crystal & space group & system & method & ML-potential diffusion barrier for interstitial copper along the most favourable path [eV] \\
\hline
MgHf2O5 & Cmcm, No. 63 & ion: Cu, by: interstitial, directions: 1 & a learned potential (on structures that it relaxed and DFT didn't) & 1.27 \\